At the r2SCAN+rVV10 level, monoclinic LaB<sub>4</sub>N<sub>5</sub> (P2<sub>1</sub>, no. 4) shows a magnetic moment of 0.00 μB/formula unit. At the r2SCAN+rVV10 level, Na3Pr2YO6 (C2/c) (remark: 4f moments left out) shows a magnetic moment of 0.00 μB/formula unit. According to LDA, tetragonal CaCr<sub>2</sub>In<sub>4</sub> (I4/mmm, no. 139) (remark: not the ground state) has a magnetic moment of 6.59 μB/formula unit. At the r2SCAN level, orthorhombic CaRhIn (Pnma, no. 62) shows a magnetic moment of 0.00 μB/formula unit. At the r2SCAN level, rhombohedral Li<sub>2</sub>SrCu<sub>2</sub>P<sub>2</sub> (R-3m, no. 166) shows a magnetic moment of 0.00 μB/formula unit. According to r2SCAN, tetragonal V<sub>3</sub>Ru<sub>4</sub>Si (P4/mmm, no. 123) has a magnetic moment of 2.5 μB/formula unit. According to r2SCAN, rhombohedral Ba<sub>3</sub>Ag<sub>3</sub>Sb<sub>2</sub>As (R32, no. 155) has a magnetic moment of 0.00 μB/formula unit. According to optB86b-vdW, Cr2SiO4 (Fddd) (remark: in its own antiferromagnetic order) has a magnetic moment of 0.00 μB/formula unit. At the r2SCAN level, orthorhombic NaScVO<sub>4</sub> (Pmc2<sub>1</sub>, no. 26) (remark: another spin order may be lower) shows a magnetic moment of 1.00 μB/formula unit. According to r2SCAN, ZrSiS4 (C2/m) has a magnetic moment of 0.00 μB/formula unit. At the r2SCAN+D3 level, α-NaOH shows a magnetic moment of 0.00 μB/formula unit. At the r2SCAN level, tetragonal Mg<sub>4</sub>OF<sub>6</sub> (P4<sub>2</sub>/nmc, no. 137) shows a magnetic moment of 0.00 μB/formula unit. At the r2SCAN level, tetragonal Be<sub>5</sub>Te<sub>3</sub>Se<sub>2</sub> (I-4m2, no. 119) shows a magnetic moment of 0.00 μB/formula unit. According to r2SCAN, Ca5Cu6O12 (P2/c) has a magnetic moment of 0.00 μB/formula unit. At the r2SCAN level, cubic Cs<sub>2</sub>LiBiF<sub>6</sub> (Fm-3m, no. 225) shows a magnetic moment of 0.00 μB/formula unit. According to WC, Ru3Ge (Fm-3m) (remark: another spin order may be lower) has a magnetic moment of 1.54 μB/formula unit. According to PBEsol, cubic MnCo<sub>2</sub>Ge (Fm-3m, no. 225) has a magnetic moment of 5.0 μB/formula unit. At the r2SCAN level, NaPO3 (I41/a) shows a magnetic moment of 0.00 μB/formula unit. According to TM, trigonal Cr<sub>3</sub>NbHf<sub>2</sub>N<sub>6</sub> (P3m1, no. 156) (remark: another spin order may be lower) has a magnetic moment of 7.56 μB/formula unit. At the vdW-DF-cx level, orthorhombic ScAsTe (Pnma, no. 62) shows a magnetic moment of 0.00 μB/formula unit. At the r2SCAN level, tetragonal Ba<sub>2</sub>ThO<sub>4</sub> (I4/mmm, no. 139) shows a magnetic moment of 0.00 μB/formula unit. According to r2SCANh, tetragonal Zn<sub>5</sub>SeS<sub>4</sub> (I-4m2, no. 119) has a magnetic moment of 0.00 μB/formula unit. At the r2SCAN level, trigonal BaVZnF<sub>6</sub> (P312, no. 149) (remark: another spin order may be lower) shows a magnetic moment of 3.00 μB/formula unit. According to PBEsol, rhombohedral VCrTe<sub>3</sub> (R-3, no. 148) (remark: another spin order may be lower) has a magnetic moment of 5.05 μB/formula unit.